## LaVGe3 in P6_3/mmc
r²SCAN+SOC results
orbital moments (spins along c, V): -0.016 μB
orbital moments (spins along a, V): -0.024 μB

## Ti2MnFeIr2Ga2 in P-4m2
r²SCAN+SOC results
orbital moments (spins along c, Ti): -0.006 μB

## VCoNiGa in I-4m2
r²SCAN+SOC results
orbital moments (spins along c, Co): 0.034 μB
orbital moments (spins along c, Ni): 0.023 μB
orbital moments (spins along a, Co): 0.034 μB
orbital moments (spins along a, Ni): 0.023 μB

## MgCo2NiC in P4/mmm
r²SCAN+SOC results
orbital moments (spins along a, Co): 0.050 μB

## VRu2P in Cmcm
r²SCAN+SOC results
orbital moments (spins along c, V): -0.006 μB

## WFe2Pt in P4/mmm
r²SCAN+SOC results
orbital moments (spins along c, Fe): 0.083 μB
orbital moments (spins along a, Fe): 0.071 μB

## ScZr2Co in P4mm
r²SCAN+SOC results
orbital moments (spins along c, Sc): -0.003 μB
orbital moments (spins along c, Co): 0.047 μB
orbital moments (spins along a, Co): 0.050 μB

## La4CoZn3 in P4/mmm
r²SCAN+SOC results
orbital moments (spins along c, Co): 0.065 μB
orbital moments (spins along a, Co): 0.063 μB